| Compound | Space group | Case | Functional | Remark | Result |
|---|---|---|---|---|---|
| Cu3Au-type Pt₃Zn(110) slab | - | outermost layer a half-occupied layer of Pt, subsurface PtZn | r2SCAN | - | average surface stress (fxx + fyy)/2 (positive in tension) 2.2 N/m |
| zinc-blende ZnS | - | interstitial H diffusion, singly negative | r2SCAN | this method missed its lab check | barrier to long-range migration in 3D 1.11 eV |
| LaAuPb | No. 186 | - | r2SCAN | - | ΔHf -0.84 eV/atom |
| MnSi₂ | No. 123 | - | r²SCAN + SOC | - | magnetocrystalline anisotropy constant -0.46 MJ/m³; anisotropy energy E_ani -0.11 meV per magnetic atom |
| YbAuSb | No. 186 | - | r2SCAN | - | average net Bader charge per Yb atom 1.43 e; average net Bader charge per Au atom -0.95 e; average net Bader charge per Sb atom -0.47 e |
| Cu₃AgCd₂Si₂S₄Te₄ | No. 5 | - | MACE-MPA-0 (machine-learned potential) | - | average volume per atom 24.9 Å³ per atom |
| CaAs₄ | No. 14 | - | HSEsol | - | calculated lowest direct bandgap 1.435 eV; mh* (harmonic average over directions) 0.657 mₑ |
| Sc6AuBi2 | P-62m | - | r2SCAN | - | 3d-projected electron count per Sc site in the occupied bands 1.9; occupied Sc 3d band center relative to the Fermi level -1.62 eV; 5d-projected electron count per Au site in the occupied bands 9.5; occupied Au 5d band center relative to the Fermi level -5.43 eV; 6s-projected electron count per Bi site in the occupied bands 1.7; occupied Bi 6s band center relative to the Fermi level -11.75 eV |